Computed values

Li2SnS3 (C2/c), (101) surface, ending in Li2SnS3 over Li2SnS3, from the bulk band edges
functional: r2SCAN
valence band maximum below the vacuum level: 6.09 eV

Ca2LuSbO6 (R-3), (11-20) surface, 8.6 Å film
functional: HSE06
valence band maximum below the vacuum level: 6.68 eV

O3SrZr(0 1 0) (Cmcm), O-terminated, with Zr2O2 beneath, from the bulk band edges
functional: HSE06
valence band maximum below the vacuum level: 6.50 eV

Pb3Se2Te(1 1 0) (P2/m), 7.6-Å-thick slab
functional: HSEsol
valence band maximum below the vacuum level: 5.25 eV

BeCdS2(1 0 2) (I-42d)
functional: r²SCAN+rVV10
valence band maximum below the vacuum level: 6.51 eV

Ba3Ga3N5(0 0 1) (C2/c), terminated by half a layer of Ba, with N beneath, from the bulk band edges
functional: r2SCAN
valence band maximum below the vacuum level: 2.40 eV

1T-HfS2 (P-3m1), (0001) surface
functional: r²SCAN+rVV10
valence band maximum below the vacuum level: 6.68 eV

AlO8RuSr4(1 0 1) (Cmmm), AlO8RuSr4-terminated, with AlO8RuSr4 beneath, from the bulk band edges
functional: r2SCAN
valence band maximum below the vacuum level: 4.32 eV